[PBE+D3] Ca2BiO2Br3 [Cmcm]: magnetic moment per formula unit = 0.00 μB
[r2SCAN] platinum copper hydride (Pt6Cu3H) [Pmmn]: magnetic moment per formula unit = 0.00 μB
[HSE06] La2GeSi3 [Imm2]: magnetic moment per formula unit = 0.00 μB
[r2SCAN] tantalum niobium carbide (Ta4Nb2C5) [C2/m]: magnetic moment per formula unit = 0.00 μB
[PBE] Lu3Se4Cl [Cc]: magnetic moment per formula unit = 0.00 μB
[PBE+U] EuB2C [Pbam] (remark: another spin order may be lower): magnetic moment per formula unit = 7.01 μB
[HSE06] manganese gallium oxide (MnGaO3) [P63/mmc] (remark: another spin order may be lower): magnetic moment per formula unit = 4.0 μB
[r2SCAN] La-Pd-Cu compound LaPdCu [P63/mmc]: magnetic moment per formula unit = 0.00 μB
[r2SCAN] KSr3Sn11ReO16 [P1]: magnetic moment per formula unit = 0.00 μB
[HSE06+D3] C15 ZrFe2: magnetic moment per formula unit = 3.9 μB
[r2SCAN] TlV4Se4S4 [Cm] (remark: the magnetic order is undecided): magnetic moment per formula unit = 5.03 μB
[r2SCAN+U] Y7BiMn8Te8O48 [P-1] (remark: the magnetic order is undecided): magnetic moment per formula unit = 0.00 μB